formula & symmetry & functional & result \\
\hline
Pb$_3$SnS$_4$ & Cmmm & DFT (PBE) & unit-cell volume 424.8 Å³; number of formula units Z 2 \\
BeNi & Pm-3m & LAK & unit-cell volume 17.84 Å³; number of formula units Z 1; volume per atom 8.919 Å³ \\
PbLi$_2$F$_6$ & P$\bar{3}$1m & BLYP & unit-cell volume (9 atoms) 113.0 Å³ \\
CIN & R3m & rVV10 & unit-cell volume (hexagonal axes) 223.4 Å³; number of formula units Z 3 \\
Zn$_3$S$_2$Se & I$\bar{4}$m2 & r2SCAN meta-GGA & unit-cell volume (Z = 2) 246.8 Å³ \\
Bi$_6$Mn$_5$Lu & P$\bar{3}$m1 & r2SCAN meta-GGA & unit-cell volume 338.9 Å³; number of atoms in the cell 12 \\
PdPt$_4$Fe & P4/mmm & MACE-MPA-0 (machine-learned potential) & unit-cell volume (6 atoms) 90.57 Å³ \\
Zn$_2$Ir$_4$TaHf & P4/mmm & MS-B86bl & unit-cell volume 120.0 Å³; number of formula units Z 1 \\
ZnHgSeTe & P3m1 & DFT (PBEsol) & unit-cell volume 339.9 Å³; number of formula units Z 3 \\
AuAgI$_2$Cl$_2$ & C2/c & r2SCAN+D4 & unit-cell volume (Z = 4) 726.0 Å³ \\
AlWTi & P6$_3$/mmc & DFT (PBEsol) & unit-cell volume 91.72 Å³; number of atoms in the cell 6 \\
Ga$_2$B$_3$N$_3$P$_2$ & Cm & DFT (PBE) & unit-cell volume (Z = 2) 209.6 Å³ \\
hexagonal InSc$_3$ & - & AM05 & unit-cell volume (Z = 2) 179.4 Å³ \\
Y4Cu4O4SSe3 & P4mm & PET-OMAD-S (machine-learned potential) & unit-cell volume 248.3 Å³; number of atoms in the cell 16; volume per atom 15.52 Å³ \\
Cu6AsPS4Se4 & Amm2 & r2SCAN meta-GGA & unit-cell volume (32 atoms) 614.8 Å³ \\
Y2Au2MgSn & P3m1 & DFT (PBE) & unit-cell volume 143.5 Å³; number of formula units Z 1 \\
NiPdScCd & P$\bar{4}$3m & DFT (PBEsol) & unit-cell volume 255.4 Å³; number of formula units Z 4; volume per atom 15.96 Å³ \\
Ba2OsP2 & I4/mmm & r2SCAN meta-GGA & unit-cell volume 311.0 Å³; number of atoms in the cell 10 \\
Co$_4$W$_2$K$_3$As$_6$ & C2/m & r2SCAN meta-GGA & unit-cell volume (30 atoms) 618.0 Å³; volume per atom 20.60 Å³ \\
Al$_2$GaAs$_3$ & P3m1 & r2SCAN meta-GGA & unit-cell volume 137.6 Å³; number of atoms in the cell 6 \\
fluorite-type PtGa2 & Fm-3m & r2SCAN meta-GGA & unit-cell volume 209.0 Å³; number of formula units Z 4 \\
InS & I4/mmm & DFT-LDA & unit-cell volume 171.4 Å³; number of formula units Z 4 \\
ScCrF$_5$ & Immm & MACE-MPA-0 (machine-learned potential) & unit-cell volume 213.6 Å³; number of formula units Z 2; volume per atom 15.26 Å³ \\
Sc2BiO & P4/nmm & r2SCAN+rVV10 & unit-cell volume 148.3 Å³; number of formula units Z 2 \\
rock-salt TaC & Fm$\bar{3}$m & r2SCAN meta-GGA & unit-cell volume 88.86 Å³; number of atoms in the cell 8; volume per atom 11.11 Å³ \\
W$_5$TiSb$_2$ & P$\bar{4}$m2 & r2SCAN+SOC & unit-cell volume (8 atoms) 132.9 Å³ \\
MnAl3 & Fmmm & SevenNet-0 (machine-learned potential) & unit-cell volume (16 atoms) 219.9 Å³ \\
Sn$_2$ZrS$_2$Se$_4$ & C2/m & PET-OMAD-S+D3(BJ) (machine-learned potential) & unit-cell volume (18 atoms) 410.0 Å³; volume per atom 22.78 Å³ \\
CoNbB$_2$ & Pnma & r2SCAN meta-GGA & unit-cell volume (16 atoms) 152.2 Å³ \\
Zn$_3$Cu$_2$Y & P6/mmm & r2SCAN+rVV10 & unit-cell volume (Z = 1) 92.64 Å³ \\
LiNaKAs & R3m & MACE-MPA-0 (machine-learned potential) & unit-cell volume (hexagonal axes, 12 atoms) 346.4 Å³ \\
In$_3$Y$_9$N$_2$ & P$\bar{3}$m1 & r2SCAN+rVV10 & unit-cell volume (14 atoms) 337.0 Å³ \\